Q: What does DFT-r2SCAN give for Ga2AgMg2 in C2/m?
A: The convex hull distance ΔE_hull is 42 meV per atom, the cohesive energy of the solid is 2.53 eV atom⁻¹, the D(EF) is 0.28 per eV per atom, the band-structure Sommerfeld coefficient γ_band is 3.35 mJ/(mol K²) and the theoretical density is 5.22 g/cc.

Q: What does DFT-r2SCAN give for IrAgCl2F4 in C2/m?
A: The CV,m at 50 K is 56.8 J/(mol K), the CV,m at 100 K is 104.0 J/(mol K), the CV,m at 200 K is 152.8 J/(mol K), the CV,m at 298 K is 173.6 J/(mol K), the CV,m at 600 K is 192.0 J/(mol K) and the CV,m at 1000 K is 196.8 J/(mol K).